r²SCAN gives Zr3Pt2AuAl3 [P-62m, hexagonal] a mean Bader basin volume (Zr) of 14.1 Å³, a mean Bader basin volume (Pt) of 30.9 Å³, a mean Bader basin volume (Au) of 32.5 Å³ and a mean Bader basin volume (Al) of 8.6 Å³.